crystal	theory	remark	calculated Tauc optical gap [eV]	n (λ = 633 nm)
glassy Hf0.86Zr0.08Al0.06O1.97	r²SCAN with HSE06's shift	a learned potential made the glass	5.417	2.099
glassy Al0.61P0.28Si0.11O1.84	r²SCAN with HSE06's shift	a learned potential made the glass	6.560	1.562
glassy Nb0.4Ta0.3Ti0.3O2.35	r²SCAN with HSE06's shift	a learned potential made the glass	4.252	2.239
glassy Sn0.69Zn0.31Ox	r²SCAN with HSE06's shift	a learned potential made the glass	2.249	2.065
amorphous 77.3HfO2-19.6Sc2O3-3.1La2O3 (mol%)	r²SCAN with HSE06's shift	a learned potential made the glass	5.497	2.088
glassy La0.52Al0.21Lu0.16Sc0.11O1.5	r²SCAN with HSE06's shift	a learned potential made the glass	5.265	1.986
glassy Nb0.63Ti0.37O2.31	r²SCAN with HSE06's shift	a learned potential made the glass	4.109	2.257
glassy Zr0.5Hf0.38La0.12O1.94	r²SCAN with HSE06's shift	a learned potential made the glass	5.19	2.114